Simulation summary

## Rb3Ac2BiS6 (C2/m, no. 12), Rb-on-Ac antisite (RbAc)
r²SCAN+rVV10 with HSE06 band edges results
remark: further charges may be stable
zero phonon line (electron capture at charge -1): 2.93 eV
relaxation energy (electron capture at charge -1): 0.71 eV
mean phonon energy (electron capture at charge -1): 19 meV
lower bound on the Huang Rhys factor (electron capture at charge -1): 38.0
classical barrier to nonradiative capture (electron capture at charge -1): 1.75 eV
emission peak if radiative (electron capture at charge -1): 2.22 eV

## Zr4InGaN2 (P-6m2)
DFT-r2SCAN results
permittivity at 633 nm (ε1): 5.2
permittivity at 633 nm (ε2): 23

## CaPtAs2 (P2/m)
DFT-HSE06 results
calculated band gap with spin-orbit coupling: 0.00 eV

## rutile SnO2 (P42/mnm)
DFT-r2SCAN results
calculated least direct gap: 1.77 eV
measured: band gap = 3.6 eV (n-type)

## NbIrAgPt (Pmmm)
WC results
density of states within about 0.2 eV of the Fermi level: 1.050 states/eV per atom
mean Fermi velocity: 2.930 10⁵ m/s

## SrPdAu (Imma)
DFT-r2SCAN results
volume: 21.4 Å³/atom

## Ti2FeIr2NiAl2 (P-4m2, no. 115)
PBEsol+DMFT results
largest lasting moment of a d shell in the paramagnet: 0.404 μB
largest instantaneous moment of a d shell: 1.696 μB
mass enhancement of the quasiparticles: 1.375

## Fe2PtCoNi4 (P4/mmm, no. 123)
DFT-PBEsol results
remark: without LO-TO splitting
top optical phonon: 268 cm-1

## CuNb2Te4 (Pm, no. 6)
DFT-r2SCAN results
permittivity at 633 nm (ε1): 10
permittivity at 633 nm (ε2): 8.0

## TaWSe4 (Pm)
r²SCAN+rVV10 results
energy of formation: -0.76 eV/atom

## Si (111) covered by α-FeSi2, with interfacial P
r²SCAN with HSE06 band edges results
remark: this method failed its lab check
electron barrier: 0.52 eV
hole barrier: 0.60 eV

## RbLiSeCl6 (P312, no. 149)
r²SCAN+rVV10 results
mean Bader basin volume (Rb): 28.5 Å³
mean Bader basin volume (Li): 3.5 Å³
mean Bader basin volume (Se): 13.5 Å³
mean Bader basin volume (Cl): 31.8 Å³

## Li2(NH3BH3)(BH4)2 (Pnma, no. 62)
r²SCAN shifted to the HSE06 gap results
refractive index at 589 nm (along a): 1.59
refractive index at 589 nm (along b): 1.59
refractive index at 589 nm (along c): 1.58

## LiMnO4·3H2O (P63mc, no. 186), free carriers (electrons)
HSE06 + spin-orbit coupling results
remark: The electrons are so heavy that they may hop rather than move in bands, which the calculation assumes
Seebeck coefficient at 300 K (doping 1e+18 per cm³): -854 μV/K
Seebeck coefficient at 300 K (doping 1e+19 per cm³): -656 μV/K
Seebeck coefficient at 300 K (doping 1e+20 per cm³): -458 μV/K
Seebeck coefficient at 300 K (doping 1e+21 per cm³): -262 μV/K

## V0.033B0.967N (P63/mmc, no. 194), random mixed crystal
r²SCAN+rVV10 results
remark: The cell didn't keep the structure that is given, since its atoms moved up to 1.1 Å from their sites, so its values are those of a distorted form
mean sizes of spin moments in atomic spheres (V): 1.29 μB

## TiPd2Al3 (P-3m1, no. 164), double counting: fixed, bands: pbesol, kelvin: 600
PBEsol+DMFT at 600 K with a fixed double counting, paramagnetic results
paramagnet's gap by DMFT: 0.0 eV
mass enhancement by DMFT: 1.25
electronic heat capacity coefficient γ by DMFT, per formula unit: 9.9 mJ/(mol K²)
lasting local moment by DMFT: 0.39 μB
instantaneous local moment by DMFT: 1.746 μB